## BaMgF₄ (Cmc2₁), hydrogen at an interstitial site
r2SCAN with HSE06 band edges results
transition level ε(1+/1-) measured from the VBM: 6.44 eV
transition level ε(1+/1-) measured down from the CBM: 2.87 eV

## Ag₂CdSiTe₂Se₂ (C2), selenium monovacancy
DFT-HSE06 results
remark: further charges may be stable
transition level ε(2+/0) measured from the VBM: 0.10 eV
transition level ε(2+/0) measured down from the CBM: 1.23 eV
transition level ε(0/1-) measured from the VBM: 1.19 eV
transition level ε(0/1-) measured down from the CBM: 0.14 eV

## pyrite-type RuS₂, ruthenium monovacancy
DFT-HSE06 results
transition level ε(0/1-) measured from the VBM: 0.82 eV
transition level ε(0/1-) measured down from the CBM: 0.91 eV
transition level ε(1-/2-) measured from the VBM: 1.11 eV
transition level ε(1-/2-) measured down from the CBM: 0.62 eV

## reidite (ZrSiO4) (I41/a), interstitial Zr
r2SCAN with HSE06 band edges results
remark: further charges may be stable
transition level ε(4+/2+) measured from the VBM: 4.38 eV
transition level ε(4+/2+) measured down from the CBM: 1.60 eV